Simulation summary

Q: What does HSE06 give for Sc3Ru2Al (P4/mmm)?
A: The lowest optical phonon at the zone centre (negative if imaginary) is 117.0 cm⁻¹.

Q: What does r²SCAN+rVV10 shifted to the HSE06 gap give for CsRuSe2 (C2/c)?
A: The refractive index at long wavelengths is 2.97, the electronic permittivity is 8.81, the refractive index at 589 nm is 3.21, the birefringence at long wavelengths is 0.827, the birefringence at 589 nm is 1.222 and the onset of direct absorption at 1 per μm is 1.25 eV.